Computed values

Within DFT (r2SCAN), KSbO3-type Bi3Ir3O11 (remark: the magnetic order is undecided) is found to have a largest atomic moment of 0.28 μB, a magnetisation of 0.00 T, a size of the spin polarisation at Fermi level of 0.00 % and a lead of parallel spins over the best other order of -10 meV per magnetic atom.

Within DFT (r2SCAN), Fe5Ge2 in #12 is found to have a largest atomic moment of 2.74 μB, a magnetisation of 1.75 T, a size of the spin polarisation at Fermi level of 38.7 % and a lead of parallel spins over the best other order of 73 meV per magnetic atom.